First-principles data

1. MnFe2TiO6 (space group R3), start: r²SCAN: G₀W₀@r2SCAN Eg (G0W0/r2SCAN) 1.50 eV, spin-conserving Eg^dir (G0W0/r²SCAN) 1.54 eV, exchange splitting of the conduction band minimum from G0W0 on top of r2SCAN 1.15 eV, VBM spin splitting from G0W0 with an r2SCAN starting point 0.92 eV
2. LaCuO3 (space group R-3c), start: r²SCAN: G₀W₀@r2SCAN Eg (G0W0/r2SCAN) 1.16 eV, spin-conserving Eg^dir (G0W0/r²SCAN) 1.64 eV, exchange splitting of the conduction band minimum from G0W0 on top of r2SCAN 0.00 eV, VBM spin splitting from G0W0 with an r2SCAN starting point 0.00 eV